Calculated properties

Ti2NaN3 [Cmcm, #63] by r2SCAN → average atomic basin volume of sodium from Bader analysis 8.0 Å³, average atomic basin volume of titanium from Bader analysis 8.2 Å³, average atomic basin volume of nitrogen from Bader analysis 16.3 Å³